With r2SCAN+U, we obtain for BaNi2HfO6 (Pmma, #51) a formation energy of -2.28 eV/atom.
Calculations on Gd3Sn7 (Cmmm) with r2SCAN yield a formation energy of -0.55 eV/atom.
With r2SCAN, we obtain for Mn2Co3Si (P6_3/mmc, #194) a formation energy of -0.27 eV/atom.
Calculations on YCu4Si2 (P4_2/mnm, #136) with r2SCAN yield a formation energy of -0.40 eV/atom.
Calculations on Ta2S5 (C2/c, #15) with r2SCAN+D3(BJ)-ATM yield a formation energy of -1.00 eV/atom.
With r2SCAN+rVV10, we obtain for Sr3SnN (Pm-3m, #221) a formation energy of -0.82 eV/atom.
Calculations on a random alloy of W0.949Hf0.051S2 (R3m) with r2SCAN+rVV10 (remark: The semilocal gap was 0.12 eV narrower at other k-points than at the end members' valleys, so the gap is too wide by about that) yield a formation energy of -0.93 eV/atom.
Calculations on Ca2ScPt4Ga3 (P-4m2) with r2SCAN yield a formation energy of -1.02 eV/atom.
Calculations on GaAl4N2Sb3 (I-4m2, #119) with LDA yield a formation energy of -0.30 eV/atom.
Calculations on Mg2Fe7O12 (C2/c) with r2SCAN+U yield a formation energy of -1.96 eV/atom.
Calculations on ordered Ta0.5Nb0.5Si2 (C2/m, #12) with r2SCAN yield a formation energy of -0.40 eV/atom.
With r2SCAN+D3(BJ), we obtain for a sheet of SiAsS (P-1) (1 layer) a formation energy of -0.32 eV/atom.
Calculations on NbWV2Si4 (Pmm2, #25) with r2SCAN yield a formation energy of -0.21 eV/atom.
Calculations on ScZr4TiSi4 (P4/m, #83) with HSE06 yield a formation energy of -0.92 eV/atom.
Calculations on YCuSe2 (P2/m, #10) with r2SCAN yield a formation energy of -1.43 eV/atom.
Calculations on 1T-platinum diselenide (P-3m1, #164) with r2SCAN+rVV10 yield a formation energy of -0.44 eV/atom.
With r2SCAN, we obtain for Sc4V7C9 (Cm, #8) a formation energy of -0.57 eV/atom.
With r2SCAN+rVV10, we obtain for C5H3CuN5O2 (C2/c, #15) a formation energy of -0.09 eV/atom.
Calculations on K3TlCl4 (I4/mmm, #139) with r2SCAN+rVV10 yield a formation energy of -2.01 eV/atom.
With r2SCAN+rVV10, we obtain for Na2TlBr5 (Cmcm, #63) a formation energy of -1.13 eV/atom.
With r2SCAN+rVV10, we obtain for Pb2TeI2 (P-3m1, #164) a formation energy of -0.63 eV/atom.
Calculations on Ca2OBrF (C2/m) with r2SCAN yield a formation energy of -3.21 eV/atom.
With rev-vdW-DF2, we obtain for TaWS4 (P-6m2, #187) a formation energy of -0.99 eV/atom.
With r2SCAN+rVV10, we obtain for CsHgAl2I8 (P-3) a formation energy of -0.83 eV/atom.
Calculations on HfTiMoNi (F-43m) with r2SCAN yield a formation energy of -0.23 eV/atom.
Calculations on ordered Mg0.75Zn0.25S0.25Te0.75 (R3m, #160) with r2SCAN yield a formation energy of -1.03 eV/atom.
Calculations on Na2CaMg(PO4)2 (P2_1/c, #14) with r2SCAN yield a formation energy of -2.79 eV/atom.
With AM05, we obtain for ordered Sr2Cd0.5Hg0.5As2 (Cm, #8) (remark: doubtful: it includes the strain energy of another functional's geometry) a formation energy of -0.91 eV/atom.
Calculations on CaCd4In (P6/mmm, #191) with r2SCAN yield a formation energy of -0.21 eV/atom.
With r2SCAN, we obtain for Na2(SH)I (P2_1/m, #11) a formation energy of -1.08 eV/atom.
With LDA, we obtain for orthorhombic zinc germanium nitride a formation energy of -0.48 eV/atom.
Calculations on AgSc2InTe4 (Cmcm, #63) with r2SCAN+rVV10 yield a formation energy of -0.90 eV/atom.